Computed values

compound, space group, theory, calculated band gap [eV]
tetragonal Au4LaPb3, #123, r2SCAN, 0.00